Computed values

compound  symmetry  functional  result
BaRuGe3  I4mm  r²SCAN  ε_2^inter(0.5 eV) 55; ε_2^inter(0.75 eV) 45; ε_2^inter(1 eV) 40; ε_2^inter(1.25 eV) 35; ε_2^inter(1.5 eV) 34; ε_2^inter(2 eV) 14
GaSb (111)A [F-43m] on MoS2 (0001) [R3m]  -  r2SCAN+rVV10 with HSE06 band edges  hole barrier from GaSb into MoS2 1.03 eV; electron barrier from MoS2 into GaSb 0.24 eV